DFT results

Q: What does derived from perturbation theory for the dielectric response (r2SCAN) give for ScTaS4 (P2/c)?
A: The highest principal index of refraction is 3.29 and the maximum principal-axis Born charge Z* for Sc is 5.08 e.

Q: What does derived from perturbation theory for the dielectric response (r2SCAN) give for rhombohedral bismuth(III) selenide?
A: The highest principal index of refraction is 4.25 and the ⟨Z*⟩(Bi) is 5.16 e.